Simulation summary

Al2PtNi (P4/mmm, no. 123) by r²SCAN => average DOS within approximately ±0.2 eV of the Fermi level 0.401 states/eV per atom, average band velocity magnitude at E_F 6.789 10⁵ m/s
MnCN2 (manganese carbodiimide) (P63/mmc, no. 194), lattice parameters set to CoCN2 values by PBEsol => average DOS within approximately ±0.2 eV of the Fermi level 0.619 states/eV per atom, spin polarization near E_F -35.64 %, largest atomic spin magnetic moment 2.048 Bohr magnetons
FeB-type lanthanum monosilicide by LDA => average DOS within approximately ±0.2 eV of the Fermi level 0.884 states/eV per atom
BePbPAs (I212121) by PBEsol => average DOS within approximately ±0.2 eV of the Fermi level 0.049 states/eV per atom, modulus of rigidity (Hill average) 38.25 GPa, Young's modulus E in the Hill approximation 95.93 GPa, Poisson's ratio (Voigt–Reuss–Hill average) 0.254, aggregate compressional wave velocity V_P 4.335 km s⁻¹, polycrystalline transverse sound velocity 2.490 km s⁻¹
SnNi3La2 (P-6m2, no. 187), lattice parameters set to La2Ni3Ge values by r²SCAN => average DOS within approximately ±0.2 eV of the Fermi level 0.729 states/eV per atom, direction-averaged ω_p 3.365 eV, in-plane Drude plasma frequency 3.669 eV, bare c-axis plasma frequency ω_p,c 2.652 eV, direction-averaged resistivity scaling figure of merit (ρ_0λ) 17.28 10⁻¹⁶ Ω m², in-plane ρ_0 × λ (⊥ c) 14.37 10⁻¹⁶ Ω m²
PdRh2Sb (I4/mmm, no. 139) by PBEsol+SOC => average DOS within approximately ±0.2 eV of the Fermi level 0.999 states/eV per atom, average band velocity magnitude at E_F 3.002 10⁵ m/s
antiperovskite ZnNi3C, biaxial ε_∥ = -0.8%, (001) plane by SCAN => average DOS within approximately ±0.2 eV of the Fermi level 0.901 states/eV per atom
VBaAs2O8 (C2/m, no. 12), (100) surface plane, 12.3 Å thick by PBEsol => average DOS within approximately ±0.2 eV of the Fermi level 0.153 states/eV per atom, spin polarization near E_F -89.32 %, largest atomic spin magnetic moment 0.157 Bohr magnetons